First-principles data

AlMnW8 [Cmmm] by r²SCAN -> magnetic moment 0.00 μB/atom
graphite/ML GaTe by r2SCAN+rVV10 with HSE06 band edges (remark: this method failed a lab check: a barrier's change between two contacts, against spectra) -> electron barrier 1.06 eV, hole barrier 1.06 eV
Ge2SSe3 [P-1], on the lattice of Hf2SSe3 by r2SCAN+rVV10 -> mean distance to the nearest neighbour 2.536 Å, mean distance from the Ge site to its 6 nearest neighbours 2.578 Å
CoCu2Ni [R3m] by r²SCAN -> width of hyperbolic range 0.00 eV, mean interband ε2 from 800 to 2500 nm 35
SbSe glass (atomic ratio Sb:Se = 46:54) by r2SCAN+rVV10 (remark: a learned potential made the glass; this method failed its lab check; its conductivities tend to be low) -> Allen-Feldman thermal conductivity at 300 K 0.179 W/(m K), thermal diffusivity at 300 K 0.137 mm²/s
Au2Cu9Ni [P-1] by r²SCAN -> volume 12.4 Å³/atom
Au6In2Si [R-3m] by r²SCAN (remark: metallic, and in good metals electrons carry most of the heat) -> bulk over shear modulus 4.80, longitudinal sound speed 3.20 km/s, transverse sound speed 1.29 km/s, mean sound speed 1.46 km/s, Debye temperature 162 K, minimum lattice thermal conductivity 0.45 W/(m K)
SrIn(BO3)2 [R-3] by r²SCAN -> log moment slope with log volume 0.13, hydrostatic bulk modulus 95.2 GPa
Li5O5Pt [C2/m] by HSE06 -> calculated gap of one spin 1.46 eV
GeRuSc2Sr [P4/nmm] by r²SCAN -> shear modulus 42 GPa, Young's modulus 105 GPa
CaBi4O9 [P2/c], electrons by HSE06+SOC -> Seebeck coefficient at 300 K (doping 1e+18 per cm³) -532 μV/K, Seebeck coefficient at 300 K (doping 1e+19 per cm³) -334 μV/K, Seebeck coefficient at 300 K (doping 1e+20 per cm³) -149 μV/K, Seebeck coefficient at 300 K (doping 1e+21 per cm³) -54 μV/K
PdSe3Sn [P21/m], two-dimensional crystal, 2 layers by r2SCAN+D3(BJ) -> cleavage energy 0.40 J/m2
BaK2O7Ta2 [I4/mmm], at 300 K by r²SCAN -> median speed (heat carriers along the worst direction) 2.3 km/s, median lifetime (heat carriers along the worst direction) 150 ps
Bi5Nb3O15 [Pnc2] by r2SCAN+rVV10 -> volume 14.1 Å³/atom
Nb2C(100) on a Na3As(10-10) substrate by r2SCAN+rVV10 (remark: this method failed a lab check: work of separation) -> work of separation 1.50 J/m²
Pt2Ta3V3 [Pmm2] by r²SCAN -> resistivity times mean free path along worst axis 25.3 ×10⁻¹⁶ Ω m², spin polarisation of current -9 %